DFT results

SiAs4Te7 in P-3m1, holes; HSE06 with spin–orbit coupling; thermoelectric power at 900 K and a carrier density of 1e+21 cm⁻³ 50 μV/K